Task: estimate the r2SCAN+rVV10 result for AgMg(110) on AlN(11−20) (wurtzite structure) (remark: this method failed its lab check).
Answer: interfacial work of separation 1.50 J/m2, work of adhesion (capped at twice the metal surface energy) 1.50 J/m2 and wetting angle θ 68 °

Task: estimate the r2SCAN+rVV10 result for Al (110) grown on Ti8Se3 (001).
Answer: interfacial work of separation 2.39 J/m2, shortest interatomic distance across the interface 2.54 Å and contact potential 0.385 eV

Q: What does r2SCAN+rVV10 give for Pm-3m ScPt3(111) on Fm-3m Al(111)?
A: The interfacial work of separation is 4.31 J/m2, the shortest interatomic distance across the interface is 2.56 Å and the contact potential is 0.808 eV.

Task: estimate the r2SCAN+rVV10 result for RbLaO2 (0001) grown on AlGaN2 (110) [wurtzite (10-10)].
Answer: interfacial work of separation 0.254 J/m2, shortest interatomic distance across the interface 3.23 Å and interface dipole (ID) -1.48 eV

Task: estimate the r2SCAN+rVV10 result for hexagonal CdSe (10-10) grown on AgInSe2 (101).
Answer: interfacial work of separation 0.39 J/m2, shortest interatomic distance across the interface 2.61 Å and interface dipole (ID) -0.06 eV

Task: estimate the r2SCAN+rVV10 result for In4Se3 (010) grown on GaAs (100).
Answer: interfacial work of separation 0.839 J/m2, shortest interatomic distance across the interface 2.43 Å and interface dipole (ID) -0.319 eV

Task: estimate the r2SCAN+rVV10 result for Pnnm FeP2(001) on R-3m RbLuSe2(10-14).
Answer: interfacial work of separation 0.90 J/m2, shortest interatomic distance across the interface 2.41 Å and interface dipole (ID) 1.57 eV

Task: estimate the r2SCAN+rVV10 result for Ta2B (101) grown on Ru (0001).
Answer: interfacial work of separation 5.31 J/m2, shortest interatomic distance across the interface 2.23 Å and contact potential -1.26 eV